Calculated properties

RuIrP in F-43m / DFT-r2SCAN / volume-normalized absorption cross section of a small nanosphere in water (400–700 nm) 24 μm²/μm³ / volume-normalized absorption cross section of a small nanosphere in water (700–1350 nm) 1.9 μm²/μm³
Ni5RuGa6 in Cmmm / DFT-r2SCAN / volume-normalized absorption cross section of a small nanosphere in water (400–700 nm) 21 μm²/μm³ / volume-normalized absorption cross section of a small nanosphere in water (700–1350 nm) 7.6 μm²/μm³